Compound & Space group & Method & Calculated band gap [eV] \\
\hline
CaSi7N10 & Pc & an optimally tuned hybrid & 5.98 \\
CaCoSi$_2$ & Cmcm, No. 63 & DFT (r2SCAN) & 0.00 \\
Be$_2$MgP$_2$ & P-3m1, No. 164 & hybrid DFT (HSE06) & 1.29 \\